Mo1 Se4 Sn1 (space group No. 8) | rev-vdW-DF2 | unit-cell volume (Z = 2): 278.3 Å³ | volume per atom: 23.19 Å³
Cl14 Ge2 Mg1 Pb1 (space group No. 163) | vdW-DF-cx | volume of the unit cell (36 atoms): 1104 Å³
Au1 Cu4 Li5 (space group No. 65) | HSE06 | unit cell volume (Z = 2): 276.7 Å³
Pb1 Sr3 Te4 (space group No. 123) | r2SCAN+rVV10 | unit-cell volume: 291.0 Å³ | number of formula units Z: 1 | volume per atom: 36.38 Å³
Si3GeS4Se4 (space group P1) | rVV10 | volume of the unit cell: 307.9 Å³ | number of formula units Z: 1 | volume per atom: 25.66 Å³
Ag3 B6 I1 O10 (space group No. 62) | r2SCAN | unit cell volume (80 atoms): 1052 Å³
B2 Ce3 N4 (space group No. 71) | r2SCAN | unit cell volume: 234.5 Å³ | number of atoms in the cell: 18 | volume per atom: 13.03 Å³
Cu2 S1 Se3 Si1 Zn1 (space group No. 7) | HSE06 | cell volume V (Z = 2): 331.8 Å³
Heusler Rh2CuSn | r2SCAN+rVV10 | conventional cell volume: 230.5 Å³ | number of formula units Z: 4
Cl4 In1 Li1 Sn1 (space group No. 11) | r2SCAN+rVV10 | volume of the conventional unit cell: 386.1 Å³ | number of formula units Z: 2
C1 O1 V2 (space group No. 166) | r2SCAN | volume of the unit cell (hexagonal axes, Z = 3): 111.1 Å³
ferrous sulfide (space group No. 194) | HSE06 | unit cell volume (Z = 2): 52.36 Å³
YAuAl (space group P-6m2) | r2SCAN | conventional cell volume: 127.0 Å³ | number of formula units Z: 2
Cu2Al2Te3Se (space group C2) | PET-MAD-S 1.6 (machine-learned potential) | volume of the unit cell (16 atoms): 414.0 Å³
Si1 Te4 Zn2 (space group No. 121) | r2SCAN | volume of the conventional unit cell: 427.8 Å³ | number of formula units Z: 2
Hg3 Se4 Tl2 (space group No. 62) | r2SCAN+rVV10 | conventional cell volume (Z = 4): 1011 Å³ | volume per atom: 28.07 Å³
Zn3SeTe2 (space group P3m1) | Stillinger-Weber (force field) | conventional cell volume: 158.9 Å³ | number of formula units Z: 1
vanadium pentafluoride (space group No. 62) | r2SCAN+rVV10 | volume of the conventional unit cell (Z = 4): 327.4 Å³
HfTi2SiO8 (space group Pm) | LDA | unit cell volume (12 atoms): 120.1 Å³
Al2 In1 Se3 (space group No. 12) | rVV10 | unit-cell volume (24 atoms): 656.4 Å³ | volume per atom: 27.35 Å³
Ir2 Ni1 Pt1 (space group No. 123) | PBEsol | unit cell volume: 53.55 Å³ | number of atoms in the cell: 4
L12 TiZn3 (space group Pm-3m) | PBEsol | conventional cell volume (Z = 1): 57.25 Å³
C3 Ca2 Pd1 (space group No. 164) | r2SCAN | volume of the conventional unit cell: 226.3 Å³ | number of atoms in the cell: 12
RbKNaBi (space group P63mc) | LDA | conventional cell volume: 304.0 Å³ | number of formula units Z: 2 | volume per atom: 38.00 Å³
ordered In0.5Al0.5As0.5Sb0.5 (space group No. 25) | PET-OMat-S (machine-learned potential) | volume of the conventional unit cell: 118.7 Å³ | number of atoms in the cell: 4
Al6 Co5 Fe1 (space group No. 65) | PBEsol | unit-cell volume (Z = 2): 270.2 Å³
scheelite lithium yttrium fluoride | LDA | cell volume (Z = 4): 270.2 Å³
RhCo3N (space group Pm-3m) | PBEsol | volume of the conventional unit cell: 51.86 Å³ | number of atoms in the cell: 5
Fe3 Ni1 Zr2 (space group No. 166) | PBEsol (remark: not the ground state) | volume of the unit cell (hexagonal axes): 242.4 Å³ | number of formula units Z: 3 | volume per atom: 13.47 Å³
B2 IrAl | r2SCAN+rVV10 | unit-cell volume (2 atoms): 26.63 Å³ | volume per atom: 13.31 Å³
TiVO4 (space group Pmc21) | MACE-MPA-0 (machine-learned potential) | unit cell volume (12 atoms): 202.2 Å³
B6 Ba2 H4 O13 (space group No. 4) | PBEsol | unit-cell volume (50 atoms): 488.5 Å³